First-principles data

Q: What does rVV10 give for Al2B2N3P (Pmm2)?
A: The unit cell volume (Z = 1) is 106.9 Å³ and the volume per atom is 13.37 Å³.

Task: estimate the vdW-DF-cx result for KNaLiCu$_{3}$P$_{2}$ (R3m).
Answer: unit cell volume (hexagonal axes) 438.4 Å³ and number of formula units Z 3

Task: estimate the GGA-PBEsol result for Al (Im-3m).
Answer: unit cell volume (2 atoms) 33.11 Å³

Q: What does r2SCAN meta-GGA give for MgSc$_{2}$C$_{2}$ (P-3m1)?
A: The unit cell volume is 67.14 Å³, the number of formula units Z is 1 and the volume per atom is 13.43 Å³.

Task: estimate the PET-MAD-S 1.6 (machine-learned potential) result for MgY$_{2}$Ge$_{2}$ (P4/mbm).
Answer: unit cell volume 224.3 Å³, number of atoms in the cell 10 and volume per atom 22.43 Å³

Task: estimate the PET-MAD-S 1.6 (machine-learned potential) result for cubic perovskite CsGeI$_{3}$.
Answer: unit cell volume 209.8 Å³ and number of formula units Z 1

Q: What does GGA-PBEsol give for FePO$_{3}$ (R3m)?
A: The unit cell volume (hexagonal axes, 15 atoms) is 188.1 Å³.

Task: estimate the r2SCAN meta-GGA result for Li$_{3}$BaFeN$_{3}$ (R-3).
Answer: unit cell volume (hexagonal axes) 621.1 Å³ and number of formula units Z 6

Task: estimate the HSE06 hybrid DFT result for GdY$_{3}$O$_{4}$F$_{4}$ (Cm).
Answer: unit cell volume 319.0 Å³ and number of atoms in the cell 24

Q: What does GGA-PBE give for HfSnSiGeO$_{8}$ (Cm)?
A: The unit cell volume (24 atoms) is 287.5 Å³ and the volume per atom is 11.98 Å³.

Task: estimate the r2SCAN meta-GGA result for ZrPdIn$_{2}$ (P4/mmm).
Answer: unit cell volume (4 atoms) 78.66 Å³

Q: What does r2SCAN meta-GGA give for YInO$_{2}$ (R-3m)?
A: The unit cell volume (hexagonal axes, Z = 3) is 199.1 Å³.